First-principles data

According to HSE03, Mg$_{2}$CuZnO$_{4}$ (space group R3m, no. 160) (remark: another spin order may be lower) has a magnetic moment per formula unit of 1.00 μB.
According to vdW-DF-C09, MoMnIrSi (space group Imm2, no. 44) (remark: another spin order may be lower) has a magnetic moment per formula unit of 2.18 μB.